A nearest-neighbor Mo_W–O_Se pair in 2H-WSe2 was studied in HSE06, where its complex binding energy (p-type limit, E_F = E_v, positive means attraction) equals -0.07 eV, its complex binding energy (E_F = E_v + E_g/2, positive means attraction) equals -0.07 eV, its complex binding energy (n-type limit, E_F = E_c, positive means attraction) equals -0.07 eV and its complex binding energy (neutral pair from neutral constituents, positive means attraction) equals -0.07 eV. A nearest-neighbor Ag_Zn–Na_Zn pair in zinc blende ZnS in F-43m, No. 216 was studied in HSE06 (remark: the host may rearrange around Ag_Zn–Na_Zn(+1)), where its complex binding energy ((Ag_Zn-Na_Zn)^+ formed from Ag_Zn^+ + Na_Zn^- + h⁺, positive means attraction) equals 1.01 eV.